Calculated properties

According to r2SCAN+rVV10, Ga-site Al (AlGa) (site 2 of 3) in In₃Ga₃SeTe₅ (space group Cm) (1 in 9) (remark: doubtful: it includes the strain energy of another functional's geometry) has a substitution energy of -0.22 eV.

According to r2SCAN, SrPdP (space group P6̄m2) has a plasma frequency of 4.96 eV, a Fermi velocity vF (rms) of 7.20 ×10⁵ m/s, a resistivity–mean free path product (ρλ) of 15.7 ×10⁻¹⁶ Ω m², a minimum plasma energy ħω_p of 1.55 eV, a maximum Drude plasma frequency of 5.97 eV and a resistivity × MFP along the best axis of 11.2 ×10⁻¹⁶ Ω m².

According to r2SCAN+rVV10, the (110) surface of SrEr2Se4 (space group P2/m) has a surface energy per unit area of 0.71 J/m^2.

At the r2SCAN level, Ca₂ScRuO₆ (space group P2₁/c) shows an E_hull of 0.0 meV/atom, an atomization energy per atom of 5.92 eV per atom and a ρ of 4.52 g/cm3.

At the MACE-MPA-0 (machine-learned potential) level, Sc₂ZnSnO₆ (space group R3) (-2% uniaxial strain along [0001]) shows a volume per atom of 11.9 Å3/atom.

At the r2SCAN+rVV10 level, laurionite-type barium hydroxide iodide shows a bulk modulus B0 of 25 GPa.

According to r2SCAN, Ba₂Ir₂Sn₂N (space group C2/m) has a Fermi-level DOS projected onto Ba 5d orbitals (per eV per Ba atom) of 0.46, a Fermi-level DOS projected onto Ir 5d orbitals (per eV per Ir atom) of 0.59, a Fermi-level DOS projected onto Sn 5s orbitals (per eV per Sn atom) of 0.029, a Fermi-level DOS projected onto Sn 5p orbitals (per eV per Sn atom) of 0.48 and a Fermi-level DOS projected onto N 2p orbitals (per eV per N atom) of 0.32.

According to r2SCAN+U and HSE06, cubic CsFeO₂ (remark: has imaginary modes) has a high-frequency dielectric constant ε∞ of 3.72, a n of 1.93, an optical birefringence of 0.000, a sub-gap reflectivity R of 0.100, an electronic polarizability of 8.83 Å³ per formula unit and a max. polar LO freq. of 815 1/cm.

At the r2SCAN level, Nb₆Al₇ (space group R3̄m) shows an absorption cross section per particle volume (C_abs/V) for a small sphere immersed in water, 400 to 700 nm of 13 μm²/μm³ and an absorption cross section per particle volume (C_abs/V) for a small sphere immersed in water, 700 to 1350 nm of 4.3 μm²/μm³.

According to r2SCAN, LaYCr₂C₃ (space group Cm) has an average QTAIM atomic volume of La of 20.6 Å³, an average QTAIM atomic volume of Y of 15.4 Å³, an average QTAIM atomic volume of Cr of 10.8 Å³ and an average QTAIM atomic volume of C of 14.5 Å³.

According to HSE06, Ag2Ir5 (space group I4/mmm) (on the lattice of Ag2Cu5) has an average DOS within approximately ±0.2 eV of the Fermi level of 0.551 states/eV per atom.

At the r2SCAN level, LuTiSi (space group P4/nmm) shows a magnetic moment of 0.17 μB/atom.